DFT results

According to GGA-PBEsol, W3Ni in Fm-3m, No. 225 has a unit-cell volume (Z = 4) of 232.8 Å³. At the SevenNet-0 (machine-learned potential) level, gamma-CuBr shows a unit-cell volume of 185.0 Å³ and a number of formula units Z of 4. According to r²SCAN, corundum-type Nb2Mg4O9 has a unit-cell volume (Z = 2) of 322.8 Å³. At the r2SCAN+SOC level, PbSn3Mo2 in Fmm2, No. 42 shows a unit-cell volume (Z = 4) of 509.3 Å³.